Simulation summary

KAuPaTe₄ (P2₁/m, #11) | r2SCAN+rVV10 | formation energy from the elements -0.79 eV atom⁻¹
MgAu5Ag2 (I4/mmm) | HSE06 (remark: doubtful: it includes the strain energy of another functional's geometry) | formation energy from the elements -0.23 eV atom⁻¹
beta′-Ni₂TiAl | BLYP | formation energy from the elements -0.63 eV atom⁻¹
NaCaP (F-43m) | r²SCAN | formation energy from the elements -1.00 eV atom⁻¹
Y₁₅Si₉C (P6₃mc, #186) | r²SCAN | formation energy from the elements -0.79 eV atom⁻¹
Cs₃Rb₂VF₉ (P1̄, #2) | r2SCAN+U | formation energy from the elements -3.03 eV atom⁻¹
copper metasilicate (Pmma, #51) | r2SCAN+U | formation energy from the elements -2.16 eV atom⁻¹
RbAuP (Cmce, #64) | r2SCAN+rVV10 | formation energy from the elements -0.54 eV atom⁻¹
ordered AlSeBr₀.₅Cl₀.₅ (Cm, #8) | r2SCAN+rVV10 | formation energy from the elements -1.25 eV atom⁻¹
Ba₂Zn₂P₂O (C2/m, #12) | r²SCAN | formation energy from the elements -1.40 eV atom⁻¹
HgPd₃O₆ (Cmmm, #65) | r²SCAN | formation energy from the elements -0.55 eV atom⁻¹
Cs₃PS₃ (R3m, #160) | LDA | formation energy from the elements -1.08 eV atom⁻¹
La₂CoSi (R3m, #160) | r2SCAN+rVV10 | formation energy from the elements -0.41 eV atom⁻¹
La₂Rh₃PtGe₄ (P4̄m2, #115) | r²SCAN | formation energy from the elements -0.95 eV atom⁻¹
cubic cobalt monogermanide | PBEsol | formation energy from the elements -0.30 eV atom⁻¹
Zr₆PtAg (Pm3̄, #200) | r²SCAN | formation energy from the elements -0.31 eV atom⁻¹
ThIBr (P3m1, #156) | r2SCAN+rVV10 | formation energy from the elements -1.43 eV atom⁻¹
Zn₃Se₂S (Cc, #9) | r²SCAN | formation energy from the elements -0.89 eV atom⁻¹
NaPbRhF₆ (P4₂nm, #102) | r²SCAN | formation energy from the elements -2.33 eV atom⁻¹
GaSCl (Pmn2₁, #31) | r2SCAN+rVV10 | formation energy from the elements -1.10 eV atom⁻¹
Ta₂CN (P6̄m2, #187) | OFR2 (remark: doubtful: it includes the strain energy of another functional's geometry) | formation energy from the elements -0.88 eV atom⁻¹
hafnium germanate (I4₁/amd, #141) | r²SCAN | formation energy from the elements -2.81 eV atom⁻¹
Ba₂Pd₄In₅ (Fmmm, #69) | r²SCAN | formation energy from the elements -0.60 eV atom⁻¹
LiAg₂PuO₄ (P2/m, #10) | r2SCAN+U | formation energy from the elements -1.83 eV atom⁻¹
Mo₂HfTaC₂N₂ (C2/m, #12) | PET-MAD-S 1.6 (machine-learned potential) | formation energy from the elements -0.69 eV atom⁻¹
Bi₃In₅S₁₂ (C2/m, #12) | r²SCAN | formation energy from the elements -0.63 eV atom⁻¹
CePaSe3 (Pnma) | r2SCAN+rVV10 | formation energy from the elements -1.90 eV atom⁻¹
Mn2CoZn (P4/mmm) | r²SCAN | formation energy from the elements -0.20 eV atom⁻¹
Li4NiN2 (Immm) | PBEsol (remark: not the ground state) | formation energy from the elements -0.32 eV atom⁻¹
Mg₃Hg₄S₅Se₂ (R3m, #160) | r²SCAN | formation energy from the elements -0.79 eV atom⁻¹
CsPbPdF₆ (Imma, #74) | r²SCAN | formation energy from the elements -2.24 eV atom⁻¹
ZnGaAsO (Pca2₁, #29), no spin | r2SCAN+rVV10 | formation energy from the elements -0.94 eV atom⁻¹